DFT (r2SCAN) gives orthorhombic La₂Ga₃Sn₃ [Pmmm, No. 47] a states at Fermi level with spin-orbit coupling of 0.45 per eV per atom.

DFT (r2SCAN) predicts that tetragonal CaPt₄Zn₄ [P4₂/nmc, No. 137] has a states at Fermi level with spin-orbit coupling of 0.38 per eV per atom and a cohesive energy with spin-orbit coupling of 3.77 eV/atom.

DFT (r2SCAN) gives tetragonal Ba₅AuIn₄ [P4/mmm, No. 123] a states at Fermi level with spin-orbit coupling of 0.68 per eV per atom.

DFT (r2SCAN) gives rhombohedral PdCrTe₃ [R3̄, No. 148] a states at Fermi level with spin-orbit coupling of 0.57 per eV per atom.

DFT (r2SCAN) gives tetragonal EuCu₂Sb₂ [P4/nmm, No. 129] a states at Fermi level with spin-orbit coupling of 0.45 per eV per atom.

DFT (r2SCAN) predicts that rhombohedral Hf₅Sn₂C₃ [R3̄m, No. 166] has a states at Fermi level with spin-orbit coupling of 0.26 per eV per atom.

DFT (r2SCAN) predicts that Ba4Ir2O9 [P-3m1] has a states at Fermi level with spin-orbit coupling of 0.21 per eV per atom.

DFT (r2SCAN) predicts that rhombohedral Ti₃TaC₂ [R3̄m, No. 166] has a states at Fermi level with spin-orbit coupling of 0.71 per eV per atom and a cohesive energy with spin-orbit coupling of 6.81 eV/atom.

DFT (r2SCAN) predicts that orthorhombic HfTi₂NiRh₂Al₃ [Amm2, No. 38] has a states at Fermi level with spin-orbit coupling of 0.22 per eV per atom and a cohesive energy with spin-orbit coupling of 5.35 eV/atom.

DFT (r2SCAN) gives hexagonal Zr₅Sn₃Ge [P6₃/mcm, No. 193] a states at Fermi level with spin-orbit coupling of 0.50 per eV per atom.

DFT (r2SCAN) gives trigonal HfTiC [P3m1, No. 156] a states at Fermi level with spin-orbit coupling of 0.62 per eV per atom and a cohesive energy with spin-orbit coupling of 6.78 eV/atom.

DFT (r2SCAN) predicts that orthorhombic Y₃IrSe₂ [Fddd, No. 70] has a states at Fermi level with spin-orbit coupling of 0.55 per eV per atom.

DFT (r2SCAN) gives orthorhombic Sc₃Mg₂Ir [Cmmm, No. 65] a states at Fermi level with spin-orbit coupling of 0.59 per eV per atom and a cohesive energy with spin-orbit coupling of 4.08 eV/atom.

DFT (r2SCAN) predicts that hexagonal NpBeP [P6₃/mmc, No. 194] has a states at Fermi level with spin-orbit coupling of 0.37 per eV per atom.

DFT (r2SCAN) predicts that UN [R-3m] has a states at Fermi level with spin-orbit coupling of 0.73 per eV per atom.

DFT (r2SCAN) predicts that orthorhombic SrPt₅As₂ [Immm, No. 71] has a states at Fermi level with spin-orbit coupling of 0.56 per eV per atom.

DFT (r2SCAN) gives tetragonal Zr₂TaMo [P4mm, No. 99] a states at Fermi level with spin-orbit coupling of 1.18 per eV per atom.

DFT (r2SCAN) predicts that tetragonal Sr₂ScPt₇P₃ [I4̄m2, No. 119] has a states at Fermi level with spin-orbit coupling of 0.32 per eV per atom.

DFT (r2SCAN) predicts that cubic Y₆Sn₂ON [Fm3̄m, No. 225] has a states at Fermi level with spin-orbit coupling of 0.65 per eV per atom.

DFT (r2SCAN) predicts that YPt2 [Fd-3m] has a states at Fermi level with spin-orbit coupling of 0.37 per eV per atom and a cohesive energy with spin-orbit coupling of 5.95 eV/atom.

r²SCAN+rVV10 gives orthorhombic LaIBr [Cmcm, No. 63] a states at Fermi level with spin-orbit coupling of 0.33 per eV per atom.

DFT (r2SCAN) gives orthorhombic SrMg₅Pt₂ [Immm, No. 71] a states at Fermi level with spin-orbit coupling of 0.53 per eV per atom.

DFT (r2SCAN) predicts that YPtGa3 [I4mm] has a states at Fermi level with spin-orbit coupling of 0.38 per eV per atom.

DFT (r2SCAN) gives Y3CrPt12 [P4/mmm] a states at Fermi level with spin-orbit coupling of 0.85 per eV per atom and a cohesive energy with spin-orbit coupling of 5.66 eV/atom.